Formula	Symmetry	Functional	Result
BiIrSe	P213	DFT-r2SCAN	unit-cell volume (Z = 4) 255.5 Å³; volume per atom 21.29 Å³
rock-salt GeSe	Fm-3m	OFR2	unit-cell volume 172.0 Å³; number of atoms in the cell 8
L12 FeNi3	-	DFT-PBEsol	unit-cell volume (Z = 1) 42.42 Å³
Sc3Y2N5	I4/mmm	DFT-PBE	unit-cell volume 258.1 Å³; number of formula units Z 2
InSbSnS	R3m	DFT-PBEsol	unit-cell volume (hexagonal axes, Z = 3) 357.2 Å³
tetragonal scheelite BiVO4	I41/a	DFT-PBEsol	unit-cell volume 301.8 Å³; number of atoms in the cell 24
HfNbCS	P-3m1	DFT-PBEsol	unit-cell volume 222.8 Å³; number of atoms in the cell 16
TaSnS4	P2/m	PBE+D3(BJ)	unit-cell volume 127.9 Å³; number of atoms in the cell 6; volume per atom 21.32 Å³